| formula | symmetry | theory | result |
|---|---|---|---|
| Sc3Pd2Cu | P-3m1 | DFT-r2SCAN | ε2^inter(0.5 eV) 36; ε2^inter(0.75 eV) 13; ε2^inter(1 eV) 10; ε2^inter(1.25 eV) 10; ε2^inter(1.5 eV) 7.3; ε2^inter(2 eV) 5.3 |
| Zr5Ge3B | P63/mcm | DFT-r2SCAN | ε2^inter(3 eV) 17; ε2^inter(5 eV) 12 |
| LaPdCu2 | Cmcm | DFT-r2SCAN | ε2^inter(0.5 eV) 62; ε2^inter(0.75 eV) 40; ε2^inter(1 eV) 31; ε2^inter(1.25 eV) 33; ε2^inter(1.5 eV) 22; ε2^inter(2 eV) 16 |
| tetragonal CaAu6Zn | P4/mmm | DFT-r2SCAN | ε2^inter(3 eV) 7.3; ε2^inter(5 eV) 5.2 |
| monoclinic Pt2AlSi | P21/m | DFT-r2SCAN | ε2^inter(0.5 eV) 30; ε2^inter(0.75 eV) 24; ε2^inter(1 eV) 23; ε2^inter(1.25 eV) 14; ε2^inter(1.5 eV) 13; ε2^inter(2 eV) 9.4 |
| monoclinic PdAu4Sn | C2/m | DFT-r2SCAN | ε2^inter(3 eV) 10; ε2^inter(5 eV) 6.2 |
| tetragonal Sr2Pd3AuGa4 | P-4m2 | DFT-r2SCAN | ε2^inter(0.5 eV) 95; ε2^inter(0.75 eV) 60; ε2^inter(1 eV) 38; ε2^inter(1.25 eV) 25; ε2^inter(1.5 eV) 21; ε2^inter(2 eV) 11 |
| cubic Ti3AuO | Pm-3m | DFT-r2SCAN | ε2^inter(3 eV) 8.0; ε2^inter(5 eV) 9.4 |
| monoclinic Sn6As2TeS3 | C2/m | r2SCAN+rVV10 | ε2^inter(0.5 eV) 31; ε2^inter(0.75 eV) 25; ε2^inter(1 eV) 19; ε2^inter(1.25 eV) 22; ε2^inter(1.5 eV) 28; ε2^inter(2 eV) 30 |
| monoclinic BaZn3Ga2 | C2/m | DFT-r2SCAN | ε2^inter(0.5 eV) 50; ε2^inter(0.75 eV) 44; ε2^inter(1 eV) 35; ε2^inter(1.25 eV) 31; ε2^inter(1.5 eV) 30; ε2^inter(2 eV) 33 |
| tetragonal BaIr2Sn2 | I4/mmm | DFT-r2SCAN | ε2^inter(0.5 eV) 15; ε2^inter(0.75 eV) 23; ε2^inter(1 eV) 22; ε2^inter(1.25 eV) 20; ε2^inter(1.5 eV) 24; ε2^inter(2 eV) 14 |
| Nb2PdAu | P4/mmm | DFT-r2SCAN | ε2^inter(0.5 eV) 68; ε2^inter(0.75 eV) 43; ε2^inter(1 eV) 39; ε2^inter(1.25 eV) 35; ε2^inter(1.5 eV) 30; ε2^inter(2 eV) 17 |
| cubic V6IrAs | Pm-3 | DFT-r2SCAN | ε2^inter(0.5 eV) 82; ε2^inter(0.75 eV) 46; ε2^inter(1 eV) 53; ε2^inter(1.25 eV) 55; ε2^inter(1.5 eV) 57; ε2^inter(2 eV) 35 |
| orthorhombic Au3In2Si | Cmcm | DFT-r2SCAN | ε2^inter(0.5 eV) 124; ε2^inter(0.75 eV) 71; ε2^inter(1 eV) 47; ε2^inter(1.25 eV) 39; ε2^inter(1.5 eV) 34; ε2^inter(2 eV) 24 |
| tetragonal BaMg2IrGe | P4/mmm | DFT-r2SCAN | ε2^inter(3 eV) 14; ε2^inter(5 eV) 6.4 |
| tetragonal Y2AuGe2 | P4/mbm | DFT-r2SCAN | ε2^inter(0.5 eV) 19; ε2^inter(0.75 eV) 23; ε2^inter(1 eV) 19; ε2^inter(1.25 eV) 21; ε2^inter(1.5 eV) 19; ε2^inter(2 eV) 20 |
| hexagonal GdZnIn | P63/mmc | DFT-r2SCAN | ε2^inter(0.5 eV) 22; ε2^inter(0.75 eV) 16; ε2^inter(1 eV) 18; ε2^inter(1.25 eV) 25; ε2^inter(1.5 eV) 22; ε2^inter(2 eV) 18 |
| tetragonal ScAg2Au | I-4m2 | DFT-r2SCAN | ε2^inter(0.5 eV) 59; ε2^inter(0.75 eV) 55; ε2^inter(1 eV) 38; ε2^inter(1.25 eV) 15; ε2^inter(1.5 eV) 11; ε2^inter(2 eV) 10 |
| tetragonal Sr2Pt7AlAs3 | I-4m2 | DFT-r2SCAN | ε2^inter(0.5 eV) 59; ε2^inter(0.75 eV) 44; ε2^inter(1 eV) 32; ε2^inter(1.25 eV) 33; ε2^inter(1.5 eV) 29; ε2^inter(2 eV) 19 |
| Ti4CrRh3 | P4/mmm | DFT-r2SCAN | ε2^inter(3 eV) 20; ε2^inter(5 eV) 12 |
| orthorhombic Sc2Mg3Cu2 | Cmmm | DFT-r2SCAN | ε2^inter(0.5 eV) 90; ε2^inter(0.75 eV) 74; ε2^inter(1 eV) 58; ε2^inter(1.25 eV) 43; ε2^inter(1.5 eV) 27; ε2^inter(2 eV) 12 |
| trigonal Zr2Ir12Si7 | P-3 | DFT-r2SCAN | ε2^inter(3 eV) 18; ε2^inter(5 eV) 10 |
| orthorhombic Ca3Zn4 | Cmcm | DFT-r2SCAN | ε2^inter(0.5 eV) 85; ε2^inter(0.75 eV) 50; ε2^inter(1 eV) 33; ε2^inter(1.25 eV) 27; ε2^inter(1.5 eV) 20; ε2^inter(2 eV) 11 |
| tetragonal Y2MgPd9 | P4/mmm | DFT-r2SCAN | ε2^inter(3 eV) 16; ε2^inter(5 eV) 7.8 |